Task: estimate the DFT (PBE) result for Pa3O4N2Br (R-3m).
Answer: ρ 9.32 g/cm³, energy above the lowest-energy combination of other phases -61 meV atom⁻¹ and cohesive energy per atom 7.33 eV atom⁻¹

Task: estimate the DFT (r2SCAN) result for CaYB8 (Cmmm, orthorhombic).
Answer: ρ 3.49 g/cm³, cohesive energy per atom 6.14 eV atom⁻¹ and DOS at EF 0.13 per eV per atom

Task: estimate the DFT (r2SCAN) result for SrUN2 (R-3m, rhombohedral).
Answer: ρ 8.84 g/cm³, energy above the lowest-energy combination of other phases 14 meV atom⁻¹, cohesive energy per atom 5.61 eV atom⁻¹ and DOS at EF 0.54 per eV per atom

Task: estimate the DFT (r2SCAN) result for EuZr(BO3)2 (P-31c, trigonal).
Answer: ρ 4.89 g/cm³, energy above the lowest-energy combination of other phases 5 meV atom⁻¹ and cohesive energy per atom 6.86 eV atom⁻¹

As measured, Cs2Se (phase not stated) has a density of 4.39 g/cm³ (pycnometric).
Q: What does rev-vdW-DF2 give for Cs2Se (Fdd2)?
A: The ρ is 4.11 g/cm³ and the energy above the lowest-energy combination of other phases is 77 meV atom⁻¹.

Q: What does r²SCAN+D4 give for As5Te7I (Cm, monoclinic)?
A: The ρ is 5.78 g/cm³ and the energy above the lowest-energy combination of other phases is 28 meV atom⁻¹.

Task: estimate the r²SCAN+U+rVV10 result for Mo2Br3Cl3 (Amm2).
Answer: ρ 4.01 g/cm³ and energy above the lowest-energy combination of other phases 43 meV atom⁻¹

Q: What does DFT (r2SCAN) give for La3Ta2N6 (I4/mmm)?
A: The ρ is 8.57 g/cm³, the energy above the lowest-energy combination of other phases is -154 meV atom⁻¹, the cohesive energy per atom is 6.77 eV atom⁻¹ and the DOS at EF is 0.16 per eV per atom.